Computed values

formula & space group & theory & result \\
\hline
Mg$_3$WN$_4$ & I-43m, cubic & r2SCAN & volume of the conventional unit cell (64 atoms) 647.7 Å³ \\
WAg & Pm-3m, cubic & RPBE & volume of the conventional unit cell 33.81 Å³; number of atoms in the cell 2 \\